DFT results

Ca2LaAu (space group No. 62) / r2SCAN / calcium electric field gradient (V_zz) 1.68 ×10²¹ V/m² / absolute value of eQV_zz/h at the calcium nucleus 1.66 MHz / position of the highest-frequency peak in the calcium NQR spectrum 0.336 MHz / lanthanum electric field gradient (V_zz) -5.66 ×10²¹ V/m²